At the r²SCAN+rVV10 level, InTl2K3I6 (space group C2/m) shows an energy above hull of 25 meV/atom, a cohesive energy of 2.72 eV/atom, a density of 4.56 g/cm³ and a formation energy with spin-orbit coupling of -1.111 eV/atom. At the r²SCAN level, CoTi2As (space group P21/m) shows a formation energy of -0.7 eV per atom. At the PBEsol level, scheelite ZrGeO4 (at p = 10 GPa) shows a shear modulus (Hill average) of 99.23 GPa, a Young's modulus (Hill average) of 264.9 GPa, an elastic constant C11 of 459.1 GPa, an elastic constant C12 of 209.3 GPa and an elastic constant C13 of 171.0 GPa. At the rVV10 level, As2SSe2 (space group R-3m) (biaxially strained by -1.5% in the (0001) plane) shows a lowest optical phonon at the zone centre (negative if imaginary) of 55.55 cm⁻¹. According to HSE12, Y4InAl (space group P-6m2) (on the lattice of Sc4InAl) has a density of states within about 0.2 eV of the Fermi level of 0.846 states/eV per atom. According to r²SCAN with HSE06 band edges, V_O in WY6O12 (space group R-3) (18f lattice site located at 0.03, 0.22, 0.4) (remark: further charges may be stable) has a unpaired electrons (charge +2) of 0.00 and a unpaired electrons (charge +1) of 1. According to HSE06, a (10-14) slab of nitratine (NaNO3) (space group R-3c) (O termination above NaNO, from the bulk band edges) has a surface electron affinity of 2.8 eV. At the r²SCAN+rVV10 level, I222 Ag2BaSnSe4(001) on Pna21 ZnSiN2(010) shows a work of separation of 1.10 J/m², a shortest distance across of 2.15 Å and an interface dipole of -0.459 eV. At the r²SCAN level, Zr6NiAl2 (space group P-62m) shows a width of hyperbolic range of 0.00 eV and a mean interband ε2 from 800 to 2500 nm of 29. According to r²SCAN + spin-orbit coupling, Fe6CoAl (space group P4/mmm) has an orbital moments (spins along c, Co) of 0.066 μB and an orbital moments (spins along a, Co) of 0.070 μB. At the HSE06 level, the Sr 3d5/2 core level of Sr2Cu3O5 (space group Cmmm) shows a binding energy from the valence band top of 129.87 eV. At the r²SCAN+rVV10 level, P-6m2 MoC(10-11) on I4/mmm TiGa3(001) shows a work of separation of 4.04 J/m², a shortest distance across of 2.18 Å and a contact potential of -0.33 eV. According to r²SCAN shifted to the HSE06 gap, ZnCd5O6 (space group C2/m) has a calculated onset above band gap of 1.40 eV, an onset of direct absorption at 10 per μm of 2.97 eV, a direct absorption at 589 nm of 0.15 per μm and an efficiency of an ideal solar cell 0.5 μm thick by direct absorption of 6.0 %. At the r²SCAN shifted to the HSE06 gap level, OsLi5O5 (space group C2/m) shows a refractive index at long wavelengths of 2.18, an electronic permittivity of 4.76, a refractive index at 589 nm of 2.41, a birefringence at long wavelengths of 0.518, a birefringence at 589 nm of 0.892 and an onset of direct absorption at 1 per μm of 2.75 eV. At the r²SCAN level, ZnIr4La (space group P-6m2) shows an absorption of a small sphere in water (400 to 700 nm) of 13 μm²/μm³ and an absorption of a small sphere in water (700 to 1350 nm) of 3.7 μm²/μm³. At the vdW-DF-cx level, SnHfSe2Te2 (space group Cm) shows a density of states within about 0.2 eV of the Fermi level of 0.253 states/eV per atom. According to r²SCAN, the (010) surface of Y3Ta3OsIr4PtSb6 (space group Pmm2) (remark: may be polar) has a surface energy of 1.6 J/m². At the r²SCAN level, PdY2Si (space group Amm2) shows a plasma frequency of 2.62 eV, a rms Fermi velocity of 3.70 ×10⁵ m/s, a resistivity times mean free path of 28.2 ×10⁻¹⁶ Ω m², a lowest plasma frequency of 1.43 eV, a highest plasma frequency of 3.38 eV and a resistivity times mean free path along best axis of 17.9 ×10⁻¹⁶ Ω m². According to r²SCAN + spin-orbit coupling, C20H16F8I4O4 (space group P-1) has a r2SCAN gap with the coupling of 3.77 eV. According to r²SCAN, Cr2TaB4 (space group Immm) has a sizes of spin moments (with spin-orbit coupling, Cr) of 1.64 μB. According to HSE06, Lu substituting for Bi in rhombohedral BiFeO3 (space group R3c) (1 in 8) has a calculated widest gap near the Fermi level of 3.373 eV, a calculated gap between filled and empty levels of 3.373 eV, a net spin moment of the cell of 0.000 μB and a largest spin moment on one atom of 4.091 μB. At the r²SCAN level, In3Ca4Si (space group Pmm2) shows a mean Bader charge (Ca) of 1.36 e, a mean Bader charge (In) of -1.26 e and a mean Bader charge (Si) of -1.66 e. At the r²SCAN+U level, NiZnP2O7 (space group P-1) shows an elastic constant (C44) of 55.9 GPa, an elastic constant (C55) of 55.0 GPa, an elastic constant (C66) of 62.7 GPa, an elastic constant (C14) of -0.2 GPa, an elastic constant (C15) of 6.2 GPa and an elastic constant (C16) of 5.5 GPa. At the r²SCAN level, KHg2InF8 (space group P-1) shows a mean electron effective mass of 0.55 electron masses.